According to r2SCAN+rVV10, CuAu-ordered Ga2AsP (P-4m2) has a volume of the conventional unit cell of 85.00 Å³ and a number of atoms in the cell of 4.